Calculated properties

Compound; Space group; System; Functional; Specific surface energy [J/m²]
Mn2Fe5Al intermetallic; I4/mmm; (114)-oriented surface; r²SCAN; 2.15
In2Ba7Se6F8(100) surface; C2/m; terminated by Se over Se, BaIn, Ba, F, F and Se; r²SCAN; 0.41